## K4TlCl5 in Immm
r2SCAN+rVV10 results
per-atom electron population of the occupied K(3p) states: 6.0
K 3p-band center vs. VBM (occupied states): -12.08 eV
per-atom electron population of the occupied Tl(6s) states: 1.9
Tl 6s-band center vs. VBM (occupied states): -3.19 eV
per-atom electron population of the occupied Tl(6p) states: 0.8
per-atom electron population of the occupied Cl(3p) states: 5.7

## orthorhombic NaP5 in Pnma
r2SCAN results
per-atom electron population of the occupied P(3p) states: 3.4
P 3p-band center vs. VBM (occupied states): -3.66 eV

## tetragonal ReAlGe in I4mm
r2SCAN results
per-atom electron population of the occupied Re(5d) states: 6.3
Re 5d-band center vs. VBM (occupied states): -2.85 eV
per-atom electron population of the occupied Al(3p) states: 2.1
Al 3p-band center vs. VBM (occupied states): -5.01 eV
per-atom electron population of the occupied Ge(4s) states: 1.2
Ge 4s-band center vs. VBM (occupied states): -9.52 eV

## rhombohedral Li3SrMnN3 in R-3
r2SCAN results
per-atom electron population of the occupied Mn(3d) states: 5.2
Mn 3d-band center vs. VBM (occupied states): -3.18 eV
per-atom electron population of the occupied N(2p) states: 4.5
N 2p-band center vs. VBM (occupied states): -2.82 eV

## RbCeTe4 in P4/nbm
r2SCAN+rVV10 results
per-atom electron population of the occupied Rb(4p) states: 6.0
Rb 4p-band center vs. VBM (occupied states): -11.57 eV
per-atom electron population of the occupied Ce(5d) states: 1.9
per-atom electron population of the occupied Ce(4f) states: 1.2
Ce 4f-band center vs. VBM (occupied states): -0.19 eV
per-atom electron population of the occupied Te(5s) states: 1.8

## orthorhombic AlAsS4 in P222
r2SCAN+rVV10 results
per-atom electron population of the occupied Al(3p) states: 1.6
per-atom electron population of the occupied As(4s) states: 1.4
As 4s-band center vs. VBM (occupied states): -12.54 eV
per-atom electron population of the occupied As(4p) states: 2.7
per-atom electron population of the occupied S(3p) states: 4.5
S 3p-band center vs. VBM (occupied states): -2.24 eV

## monoclinic CoPtGe in P21/m
r2SCAN results
per-atom electron population of the occupied Co(3d) states: 7.8
occupied Co 3d band centre relative to EF: -2.28 eV
per-atom electron population of the occupied Pt(5d) states: 9.0
occupied Pt 5d band centre relative to EF: -3.83 eV
per-atom electron population of the occupied Ge(4s) states: 1.5
occupied Ge 4s band centre relative to EF: -9.69 eV

## Nb3Cu2N in P4132
r2SCAN results
per-atom electron population of the occupied Nb(4d) states: 4.1
occupied Nb 4d band centre relative to EF: -2.38 eV
per-atom electron population of the occupied Cu(3d) states: 9.6
occupied Cu 3d band centre relative to EF: -3.13 eV
per-atom electron population of the occupied N(2p) states: 4.0
occupied N 2p band centre relative to EF: -5.58 eV

## monoclinic PdZn11In in C2/m
r2SCAN results
per-atom electron population of the occupied In(5p) states: 2.9
occupied In 5p band centre relative to EF: -3.63 eV

## NaPuGe2Br8 in P-1
r2SCAN+U results
per-atom electron population of the occupied Br(4p) states: 5.3
Br 4p-band center vs. VBM (occupied states): -1.97 eV

## monoclinic C2H5ClN6PbS in P21/c
r2SCAN+rVV10 results
per-atom electron population of the occupied N(2p) states: 3.6
N 2p-band center vs. VBM (occupied states): -5.85 eV
per-atom electron population of the occupied H(1s) states: 0.5
H 1s-band center vs. VBM (occupied states): -7.93 eV
per-atom electron population of the occupied S(3p) states: 4.3
S 3p-band center vs. VBM (occupied states): -2.08 eV

## monoclinic RbBa(NH2)3 in C2/c
r2SCAN results
per-atom electron population of the occupied H(1s) states: 0.4
H 1s-band center vs. VBM (occupied states): -5.65 eV

## Y2Au3Ga5 in P-4m2
r2SCAN results
per-atom electron population of the occupied Ga(4p) states: 2.4
occupied Ga 4p band centre relative to EF: -3.61 eV

## ZnAlCrS4 in Imma
r2SCAN results
per-atom electron population of the occupied Zn(3d) states: 10
Zn 3d-band center vs. VBM (occupied states): -6.43 eV
per-atom electron population of the occupied Al(3p) states: 1.7
per-atom electron population of the occupied Cr(3d) states: 4.7
Cr 3d-band center vs. VBM (occupied states): -1.87 eV
per-atom electron population of the occupied S(3p) states: 4.8

## monoclinic LaSb2 in P21/c
r2SCAN+rVV10 results
per-atom electron population of the occupied Sb(5p) states: 3.4
occupied Sb 5p band centre relative to EF: -2.59 eV

## C10H8N2O5 in Ima2
r2SCAN+rVV10 results
per-atom electron population of the occupied C(2p) states: 2.3
C 2p-band center vs. VBM (occupied states): -6.13 eV
per-atom electron population of the occupied H(1s) states: 0.5
H 1s-band center vs. VBM (occupied states): -7.70 eV
per-atom electron population of the occupied O(2p) states: 4.7
O 2p-band center vs. VBM (occupied states): -4.53 eV

## Mg3Hf2In3 in Pmmm
r2SCAN results
per-atom electron population of the occupied Hf(5d) states: 3.5
occupied Hf 5d band centre relative to EF: -1.77 eV
per-atom electron population of the occupied In(5s) states: 1.2
occupied In 5s band centre relative to EF: -6.20 eV
per-atom electron population of the occupied In(5p) states: 2.7
occupied In 5p band centre relative to EF: -3.04 eV

## tetragonal Ti2Ni2RhPtAl2 in P-4m2
r2SCAN results
per-atom electron population of the occupied Pt(5d) states: 8.9
occupied Pt 5d band centre relative to EF: -4.70 eV
per-atom electron population of the occupied Al(3p) states: 2.6
occupied Al 3p band centre relative to EF: -3.84 eV

## Ag4Se in I4/m
r2SCAN results
per-atom electron population of the occupied Ag(4d) states: 9.9
occupied Ag 4d band centre relative to EF: -4.71 eV
per-atom electron population of the occupied Se(4p) states: 4.8
occupied Se 4p band centre relative to EF: -3.78 eV

## Na2Sc2ZrSe6 in C2/m
r2SCAN+rVV10 results
per-atom electron population of the occupied Sc(3d) states: 1.6
per-atom electron population of the occupied Zr(4d) states: 2.6
per-atom electron population of the occupied Se(4p) states: 4.8
Se 4p-band center vs. VBM (occupied states): -2.23 eV

## rhombohedral TeSe2 in R-3m
r2SCAN+rVV10 results
per-atom electron population of the occupied Te(5s) states: 2.0
Te 5s-band center vs. VBM (occupied states): -11.52 eV
per-atom electron population of the occupied Te(5p) states: 3.2
per-atom electron population of the occupied Se(4p) states: 4.4
Se 4p-band center vs. VBM (occupied states): -2.59 eV

## triclinic BaAg2SnTe3S in P1
r2SCAN+rVV10 results
per-atom electron population of the occupied Sn(5p) states: 2.2
per-atom electron population of the occupied Te(5s) states: 1.8
Te 5s-band center vs. VBM (occupied states): -11.36 eV
per-atom electron population of the occupied Te(5p) states: 4.7
Te 5p-band center vs. VBM (occupied states): -2.74 eV
per-atom electron population of the occupied S(3p) states: 4.9

## AuAsO3 in C2/m
r2SCAN results
per-atom electron population of the occupied O(2p) states: 4.8
occupied O 2p band centre relative to EF: -5.46 eV

## tetragonal Mo8Fe in I4/mmm
r2SCAN results
per-atom electron population of the occupied Mo(4d) states: 5.2
occupied Mo 4d band centre relative to EF: -2.85 eV
per-atom electron population of the occupied Fe(3d) states: 6.5
occupied Fe 3d band centre relative to EF: -3.16 eV

## sulvanite-type Cu3VTe4
r2SCAN+rVV10 results
per-atom electron population of the occupied Te(5p) states: 4.5
Te 5p-band center vs. VBM (occupied states): -3.10 eV

## MoNi3 in Pmmn
r2SCAN results
per-atom electron population of the occupied Mo(4d) states: 5.4
occupied Mo 4d band centre relative to EF: -3.43 eV
per-atom electron population of the occupied Ni(3d) states: 8.8
occupied Ni 3d band centre relative to EF: -2.37 eV

## triclinic C16H13FO2S in P-1
r2SCAN+rVV10 results
per-atom electron population of the occupied C(2p) states: 2.8
C 2p-band center vs. VBM (occupied states): -5.09 eV
per-atom electron population of the occupied H(1s) states: 0.7
H 1s-band center vs. VBM (occupied states): -5.86 eV
per-atom electron population of the occupied O(2p) states: 4.5
O 2p-band center vs. VBM (occupied states): -4.28 eV

## orthorhombic Ca3In2Bi4 in Pnnm
r2SCAN+rVV10 results
per-atom electron population of the occupied In(5s) states: 1.2
occupied In 5s band centre relative to EF: -5.96 eV
per-atom electron population of the occupied In(5p) states: 1.9
per-atom electron population of the occupied Bi(6s) states: 1.7
occupied Bi 6s band centre relative to EF: -10.99 eV
per-atom electron population of the occupied Bi(6p) states: 4.2

## monoclinic NaZnPO4 in P21/c
r2SCAN results
per-atom electron population of the occupied Zn(3d) states: 9.9
Zn 3d-band center vs. VBM (occupied states): -3.78 eV
per-atom electron population of the occupied P(3p) states: 1.1
P 3p-band center vs. VBM (occupied states): -4.92 eV
per-atom electron population of the occupied O(2p) states: 5.2
O 2p-band center vs. VBM (occupied states): -2.71 eV

## monoclinic NbV3O8 in Cm
r2SCAN+U results
per-atom electron population of the occupied Nb(4d) states: 2.5
Nb 4d-band center vs. VBM (occupied states): -5.80 eV
per-atom electron population of the occupied V(3d) states: 3.0
V 3d-band center vs. VBM (occupied states): -3.21 eV
per-atom electron population of the occupied O(2p) states: 4.9
O 2p-band center vs. VBM (occupied states): -4.28 eV

## hexagonal Mg2IrGa in P63/mmc
r2SCAN results
per-atom electron population of the occupied Ir(5d) states: 8.5
occupied Ir 5d band centre relative to EF: -2.61 eV
per-atom electron population of the occupied Ga(4s) states: 1.4
occupied Ga 4s band centre relative to EF: -6.84 eV
per-atom electron population of the occupied Ga(4p) states: 2.8
occupied Ga 4p band centre relative to EF: -3.26 eV

## orthorhombic RaSr3Sn4O12 in Amm2
r2SCAN results
per-atom electron population of the occupied Sn(5s) states: 0.6
Sn 5s-band center vs. VBM (occupied states): -6.57 eV
per-atom electron population of the occupied Sn(5p) states: 0.9
Sn 5p-band center vs. VBM (occupied states): -3.72 eV
per-atom electron population of the occupied O(2p) states: 5.2
O 2p-band center vs. VBM (occupied states): -1.68 eV